First-principles data

SnCu₄Mn (F4̄3m, #216) by DFT-r2SCAN → net moment 0.0 μB/atom
Mn2Rh3O7(OH) (P21/m) by DFT-r2SCAN → net moment 0.0 μB/atom